DFT results

## Pd3 Te1 in I-4, #82
r2SCAN results
E_hull: 35 meV per atom
cohesive energy (E_coh): 3.88 eV atom⁻¹
DOS(EF): 0.35 per eV per atom
bare linear specific-heat coefficient γb: 3.28 mJ/(mol K²)
mass density: 10.66 g/cm³
SOC-corrected formation energy: -0.229 eV atom⁻¹

## VMoP2 in P-3m1, (10-10) surface, 5.4 Å film
PBEsol+DMFT results
electronic specific-heat coefficient γ: 7.744 mJ/(mol K²)